DFT results

* orthorhombic Sc3Ir7B2 (Cmmm): r2SCAN interband imaginary permittivity ε″ at 3 eV 19, interband imaginary permittivity ε″ at 5 eV 12
* hexagonal Ti4SnPN2 (P-6m2): r2SCAN shortest Ti–N distance 2.10 Å, shortest Ti–P distance 2.49 Å, shortest Ti–Sn distance 2.93 Å